First-principles data

r2SCAN+rVV10 gives cubic LaPd3(111) with a bcc Na(111) overlayer a separation work of 1.42 J/m2, a minimum interfacial distance of 2.90 Å and a work function difference (Na minus LaPd3) of -1.00 eV.
r2SCAN+rVV10 gives the interface between Cr(110) and SiO2(0001) (quartz structure) (remark: this method failed a lab check: a work of adhesion's change between two substrates) an ideal work of separation (W_sep) of 0.28 J/m2, a work of adhesion (capped at twice the metal surface energy) of 0.28 J/m2 and a Young contact angle θY of 155 deg.
r2SCAN+rVV10 gives orthorhombic SrCaSn(001) with a face-centered cubic Ag(111) overlayer (remark: this method failed a lab check: work of separation) a separation work of 1.38 J/m2.
r2SCAN+rVV10 gives tetragonal BaWO4(001) with a cubic LaPb3(100) overlayer (remark: this method failed a lab check: work of separation) a separation work of 0.62 J/m2.
r2SCAN+rVV10 predicts that the interface between Cu(111) and TaC(110) (rock salt structure) has an ideal work of separation (W_sep) of 3.66 J/m2, a work of adhesion (capped at twice the metal surface energy) of 3.66 J/m2, a Young contact angle θY of 13 deg and an interfacial separation of 2.01 Å.
r2SCAN+rVV10 gives F-43m SiGe(110) on Pnma PrScO3(100) a separation work of 1.96 J/m2, a minimum interfacial distance of 1.71 Å and an interface dipole barrier of 2.05 eV.
r2SCAN+rVV10 predicts that trigonal SrMg2Bi2(0001) with a TiSi2(001) [Fddd] overlayer (remark: this method failed a lab check: work of separation) has a separation work of 1.39 J/m2.
r2SCAN+rVV10 gives cubic Si(100) with a tetragonal GeO2(100) overlayer, coincidence cell 2 a separation work of 1.33 J/m2, a minimum interfacial distance of 1.64 Å and an interface dipole barrier of 0.993 eV.